First-principles data

r²SCAN predicts that palladium arsenide (PdAs₂) (Pa3̄, cubic) (partner: MgO(001), face: (1 0 0)) has a work of adhesion to MgO(001) (r2SCAN) of 0.19 J m⁻², a Wad/W_coh on MgO(001) (r2SCAN) of 0.11 and a MgO(001) interface energy σ_int from r2SCAN DFT of 1.79 J m⁻².
r²SCAN predicts that TaW (Fd-3m) has a work of adhesion to MgO(001) (r2SCAN) of 0.76 J m⁻².